Simulation summary

r²SCAN+rVV10 run on 1T-TiS₂ (space group P3̄m1), neutral sulfur vacancy (VS), under sulfur-rich conditions finished: defect formation energy (no ionic relaxation) = 3.14 eV
r²SCAN+rVV10 run on tetragonal PrSbTe (space group P4/nmm), neutral tellurium vacancy (VTe), under tellurium-rich conditions finished: defect formation energy (no ionic relaxation) = 2.88 eV, change in total magnetic moment excluding 4f moments = 0.0 μ_B